formula, symmetry, functional, result
In2Ga3AlSb2As4, Cm, PBE+D3(BJ), volume of the unit cell 643.4 Å³; number of formula units Z 2; volume per atom 26.81 Å³
NiAs-type PtSb, -, MACE-MPA-0 (machine-learned potential), volume of the conventional unit cell 85.87 Å³; number of formula units Z 2
K2MgBr4, Cmmm, r2SCAN+rVV10, unit cell volume (14 atoms) 505.0 Å³
NaLuTe2, R-3m, r2SCAN+rVV10, "unit-cell volume (hexagonal axes, 12 atoms) 360.0 Å³"
Sr2Ca2Mg2AsP3, Cm, HISS, unit-cell volume 503.8 Å³; number of formula units Z 2
LiPd6Te, I4/mmm, DFT (r2SCAN), conventional cell volume 245.1 Å³; number of formula units Z 2; volume per atom 15.32 Å³
CSi13, R3, DFT (r2SCAN), volume of the unit cell (hexagonal axes) 771.3 Å³; number of atoms in the cell 42
RbPuF5, P-1, r2SCAN+U, volume of the conventional unit cell 234.5 Å³; number of atoms in the cell 14
Hf5ZrN2, C2, DFT (r2SCAN), unit cell volume 278.3 Å³; number of formula units Z 2
BaTbCuSeS2, Pnma, hybrid DFT (HSE06), volume of the conventional unit cell (Z = 4) 578.2 Å³; volume per atom 24.09 Å³
Y6CoO12, R-3, DFT-PBEsol, "unit-cell volume (hexagonal axes, 57 atoms) 732.3 Å³"
BaSrCa4, F-43m, DFT (r2SCAN), volume of the conventional unit cell 1231 Å³; number of atoms in the cell 24; volume per atom 51.31 Å³
Pd6GaGe, I-42m, DFT (r2SCAN), unit cell volume 236.8 Å³; number of formula units Z 2
rock-salt CsBr, Fm-3m, DFT-PBEsol, unit cell volume 373.0 Å³; number of formula units Z 4
Li3MnC, P4/nmm, DFT (r2SCAN), unit-cell volume 126.2 Å³; number of formula units Z 2; volume per atom 12.62 Å³
PtAg3, Pm-3m, WC, volume of the unit cell (Z = 1) 64.98 Å³; volume per atom 16.24 Å³